{"formula": "Ba2Bi2O2Te3", "sg": "C2/m", "xc": "PBEsol", "remark": "doubtful", "hole effective mass (harmonic mean over directions) [m_e]": 0.313}